DFT results

DFT-HSE06 gives an Al-on-Y antisite (Al_Y) in Sr₂YAlTe₅ (space group Cmc2₁) an acceptor ionization energy (-/0) of 1.64 eV and a (-/0) CTL below the CBM of 0.13 eV. r2SCAN with HSE06 band edges gives Al on the Mg site (Al_Mg) in Mg₆TiO₈ (space group Fm3̄m) a ZPL (h⁺ capture at q = 0) of 4.66 eV, a lattice relaxation energy for hole capture by the 0 charge state of 0.60 eV, an average phonon energy for hole capture in charge state 0 of 79 meV, a lower bound on the HR factor for hole capture at charge 0 of 7.7, a classical nonradiative hole-trapping barrier (defect charge 0 before capture) of 6.82 eV and a luminescence band maximum for radiative capture of a hole by the defect with charge 0 of 4.06 eV.